Simulation summary

We ran r²SCAN on rhombohedral NiAu3As8 (nickel gold arsenide) [R-3, No. 148] and found that its nearest neighbours (As–As) is 2.42 Å, its nearest neighbours (Ni–As) is 2.43 Å and its nearest neighbours (Au–As) is 2.56 Å.